DFT (PBEsol) gives Cd2OSe (space group I-42d, no. 122) a formation energy from the elements of -0.78 eV/atom.
r2SCAN+U predicts that Al2VF9 (space group P-3m1, no. 164) has a density ρ of 3.04 g/cc and an energy relative to the most stable decomposition products of 22 meV per atom.
r2SCAN with HSE06 band edges gives the Si vacancy in Ba3Ca2Si2N6 (space group C2/c, no. 15) (in the growth environment that most promotes this defect) a ΔE_f(q = -3) with the Fermi energy at the VBM of 10.14 eV and a ΔE_f(q = -4) with the Fermi energy at the VBM of 12.13 eV.
r2SCAN meta-GGA gives CaPd6Ga12 (space group R-3m, no. 166) a plasma frequency of 2.74 eV, a v_F,rms of 4.81 ×10⁵ m/s, an electrical resistivity times electron MFP of 34.0 ×10⁻¹⁶ Ω m², a minimum plasma frequency of 2.68 eV, a max. plasma freq. of 2.85 eV and a ρλ along the most favorable axis of 29.7 ×10⁻¹⁶ Ω m².
r2SCAN meta-GGA predicts that the neutral O vacancy in eta-carbide-type Zr4Pd2O (at the O-rich extreme) has a defect formation energy without geometry optimisation of 6.37 eV.
r2SCAN+rVV10 predicts that BNH (space group Cm, no. 8) has an energy relative to the most stable decomposition products of 98 meV per atom.
r2SCAN meta-GGA predicts that Mg2CrIr5B2 (space group P4/mbm, no. 127) has a net magnetization of 0.00 μ_B/atom.
r2SCAN+rVV10 predicts that MgHg2Te3 (space group Cmc21) (at 300 K) has a phonon frequency below which 50% of the heat is carried of 16 cm-1 and a phonon frequency below which 90% of the heat is carried of 69 cm-1.
r2SCAN meta-GGA predicts that SrMn2P2 (space group I4/mmm) has a compression modulus of 56 GPa.
r2SCAN meta-GGA gives Mg3Rh3Ge (space group R-3m, no. 166) a DOS at E_F of 0.16 per eV per atom.
r2SCAN+U gives cubic CsFeO2 a net magnetization of 0.00 μ_B/atom.
r2SCAN meta-GGA gives infinite-layer CaCuO2 (-1.6% (110) biaxial strain) a volume per atom of 11.3 Å³/atom.
r2SCAN + spin-orbit coupling predicts that NaIn2PaBr8 (space group P2/m, no. 10) has a spin splitting of the valence band of 0.00 meV, a spin-splitting parameter α of the valence band of 0.00 eV Å, a conduction band spin-splitting energy of 0.00 meV and a conduction-band spin-splitting constant α of 0.00 eV Å.
r2SCAN meta-GGA predicts that Sc3Zr2Zn3 (space group Immm, no. 71) has an interband ε_2 averaged over 800–2500 nm of 34.
SCAN+rVV10 predicts that C12H9NOS2 (space group P21/c) (remark: doubtful) has an electron effective mass of 3.91 mₑ.
r2SCAN meta-GGA gives NiPd9Sn2 (space group P4/mmm) a density ρ of 11.2 g/cc.